First-principles data

LiBaAs in P-6m2, no. 187 was studied in r²SCAN, where its unit cell volume equals 81.69 Å³ and its number of atoms in the cell equals 3.
Bi2O2Se in I4/mmm was studied in MACE-MPA-0 (machine-learned potential), where its unit cell volume equals 190.6 Å³ and its number of formula units Z equals 2.
NiAuAl2 in P4/mmm, no. 123 was studied in r²SCAN, where its unit cell volume (4 atoms) equals 55.32 Å³ and its volume per atom equals 13.83 Å³.
Y2PtTe in R3m, no. 160 was studied in GGA-PBEsol, where its unit cell volume (hexagonal axes) equals 316.7 Å³, its number of formula units Z equals 3 and its volume per atom equals 26.39 Å³.
Within r²SCAN, CaPt2Al2 in I4/mmm, no. 139 is found to have a unit cell volume of 186.7 Å³ and a number of atoms in the cell of 10.
Ru3Ge in Fm-3m was studied in MACE-MPA-0 (machine-learned potential), where its unit cell volume equals 225.5 Å³, its number of formula units Z equals 4 and its volume per atom equals 14.09 Å³.
Within MS1, CaMg2Cu2 in I4/mmm, no. 139 is found to have a unit cell volume (10 atoms) of 207.2 Å³.
Within GGA-PBEsol, MnTiMoCo in P4mm, no. 99 is found to have a unit cell volume of 52.33 Å³, a number of atoms in the cell of 4 and a volume per atom of 13.08 Å³.
C15 ZrV2 in Fd-3m, no. 227 was studied in r2SCAN+D3, where its unit cell volume equals 398.2 Å³ and its number of formula units Z equals 8.
Heusler HfCu2Al was studied in HSE, where its unit cell volume equals 238.2 Å³ and its number of formula units Z equals 4.
Within r²SCAN, Zn3InAlN4 in Pbca is found to have a unit cell volume (Z = 8) of 873.4 Å³ and a volume per atom of 12.13 Å³.
MoZn4In7Sn4Sb15Br in P1, no. 1 was studied in r2SCAN+rVV10, where its unit cell volume equals 1025 Å³ and its number of formula units Z equals 1.
CaCo2ZrO6 in R32, no. 155 was studied in MACE-MPA-0 (machine-learned potential), where its unit cell volume (hexagonal axes, 30 atoms) equals 314.8 Å³.
Th2Ta2Fe15 in R-3m, no. 166 was studied in r²SCAN, where its unit cell volume (hexagonal axes) equals 835.1 Å³ and its number of atoms in the cell equals 57.
Within r2SCAN+rVV10, Cs2SnF6 in P-3m1 is found to have a unit cell volume of 167.0 Å³, a number of formula units Z of 1 and a volume per atom of 18.55 Å³.
monazite-type SrSeO4 was studied in MACE-MPA-0 (machine-learned potential), where its unit cell volume (24 atoms) equals 371.2 Å³.
Within MACE-MPA-0+D3(BJ) (machine-learned potential), PbBi2SnO6 in R3, no. 146 is found to have a unit cell volume (hexagonal axes) of 475.0 Å³ and a number of formula units Z of 3.
Within GGA-PBEsol, SnCuPF in P4/mmm, no. 123 is found to have a unit cell volume (4 atoms) of 67.65 Å³.
Ca3MoO6 in R3, no. 146 was studied in GGA-PBEsol, where its unit cell volume (hexagonal axes) equals 392.8 Å³, its number of formula units Z equals 3 and its volume per atom equals 13.09 Å³.
Within SCAN, MgCdGe2As4 in I-4, no. 82 is found to have a unit cell volume of 396.8 Å³ and a number of formula units Z of 2.
Within LDA, α-BiTaO4 is found to have a unit cell volume (Z = 4) of 320.4 Å³.
Re5Al8 in I4/mmm, no. 139 was studied in r²SCAN, where its unit cell volume (26 atoms) equals 370.0 Å³.
Mg2NiAgSb2 in P-4m2, no. 115 was studied in GGA-PBEsol, where its unit cell volume (Z = 1) equals 121.4 Å³.
Cd7S4Te3 in Imm2 was studied in GGA-PBEsol, where its unit cell volume (28 atoms) equals 795.2 Å³ and its volume per atom equals 28.40 Å³.
Sc3GaO in Pm-3m, no. 221 was studied in r²SCAN, where its unit cell volume equals 81.55 Å³, its number of atoms in the cell equals 5 and its volume per atom equals 16.31 Å³.
Na2YbCl4 in I4/mmm, no. 139 was studied in PET-OMat-S (machine-learned potential), where its unit cell volume (14 atoms) equals 402.8 Å³.
NaCl-type YSb was studied in MS2, where its unit cell volume equals 233.7 Å³ and its number of formula units Z equals 4.
Within r²SCAN, KScOF2 in P4/mmm is found to have a unit cell volume of 70.60 Å³ and a number of formula units Z of 1.
rock-salt YS in Fm-3m, no. 225 was studied in GGA-PBE, where its unit cell volume (Z = 4) equals 169.2 Å³.
Gd3Sn7 in Cmmm was studied in HSEsol, where its unit cell volume equals 507.4 Å³ and its number of formula units Z equals 2.
HgAsSe2 in R-3m, no. 166 was studied in PET-OMat-S (machine-learned potential), where its unit cell volume (hexagonal axes) equals 286.2 Å³, its number of formula units Z equals 3 and its volume per atom equals 23.85 Å³.
Within r²SCAN, Sr3Al2Ge2 in Immm, no. 71 is found to have a unit cell volume (14 atoms) of 396.6 Å³.